Within r2SCAN+rVV10, Li2MgCoN2 in R3m (remark: not the ground state) is found to have a volume of the unit cell (hexagonal axes, Z = 3) of 173.7 Å³.
Within DFT-PBEsol, ZrTa3C4 in Pm-3m is found to have a unit cell volume of 90.49 Å³, a number of formula units Z of 1 and a volume per atom of 11.31 Å³.
Within HSE06+D3, lakargiite (CaZrO3) is found to have a unit cell volume of 250.4 Å³, a number of formula units Z of 4 and a volume per atom of 12.52 Å³.
CoCuIn3 in P3m1 was studied in DFT-r2SCAN, where its unit cell volume equals 90.41 Å³, its number of atoms in the cell equals 5 and its volume per atom equals 18.08 Å³.
Nb3Rh in Pm-3n was studied in DFT-r2SCAN, where its unit cell volume equals 136.5 Å³ and its number of atoms in the cell equals 8.
TaAs2 in I4/mmm was studied in DFT-r2SCAN, where its unit cell volume equals 99.77 Å³ and its number of formula units Z equals 2.
Zr2CoPTe in P6_3/mmc was studied in DFT-r2SCAN, where its unit-cell volume (10 atoms) equals 187.2 Å³ and its volume per atom equals 18.72 Å³.
Within DFT-PBE, C15 NbCr2 is found to have a volume of the conventional unit cell of 336.5 Å³ and a number of atoms in the cell of 24.
In2Ga2Se3S in Pm was studied in DFT-r2SCAN, where its volume of the conventional unit cell (8 atoms) equals 242.4 Å³ and its volume per atom equals 30.30 Å³.
Within DFT-PBEsol, BaMgAu in P4/nmm is found to have a volume of the unit cell of 172.7 Å³ and a number of atoms in the cell of 6.
Within DFT-r2SCAN, Rb4ThO4 in P-42_1c is found to have a unit cell volume (18 atoms) of 428.9 Å³ and a volume per atom of 23.83 Å³.
Within DFT-r2SCAN, Ca4Ni4AlCd in Pmmm is found to have a volume of the conventional unit cell of 202.2 Å³ and a number of atoms in the cell of 10.
Within DFT-r2SCAN, Mg3HfO5 in Pc is found to have a cell volume (Z = 8) of 758.2 Å³.
CdSnBiSb in I212121 was studied in DFT-r2SCAN, where its unit cell volume (Z = 4) equals 584.3 Å³.
Within DFT-PBE, δ-LiAlO2 is found to have a cell volume V (Z = 4) of 128.8 Å³ and a volume per atom of 8.050 Å³.
Within DFT-r2SCAN, Zr5Pd6Sn9 in Pnna is found to have a unit cell volume (80 atoms) of 1759 Å³ and a volume per atom of 21.99 Å³.
Within DFT-r2SCAN, Cs4Mg3F10 in I4/mmm is found to have a volume of the conventional unit cell (34 atoms) of 552.5 Å³.
Within PET-OMat-S+D3(BJ) (machine-learned potential), Sc3YAl2N6 in C2 is found to have a cell volume of 263.2 Å³ and a number of formula units Z of 2.
Within r2SCAN+SOC, VZrInAl in P4mm is found to have a volume of the conventional unit cell (4 atoms) of 72.07 Å³.
Within DFT-PBEsol, Co2Cu7 in P-31m is found to have a conventional cell volume (9 atoms) of 99.95 Å³.
Yb4Ni2C5 in Pmm2 was studied in DFT-r2SCAN, where its volume of the conventional unit cell equals 151.5 Å³ and its number of atoms in the cell equals 11.
Within r2SCAN+rVV10, LiPd2AlO6 in C2/m is found to have a conventional cell volume (Z = 2) of 215.6 Å³ and a volume per atom of 10.78 Å³.
Sr5MgSe6 in C2/m was studied in PET-MAD-S 1.6 (machine-learned potential), where its unit cell volume (Z = 2) equals 697.6 Å³.
Within AM05, Hf2Co3Si4 in P-3m1 is found to have a unit-cell volume of 132.4 Å³ and a number of atoms in the cell of 9.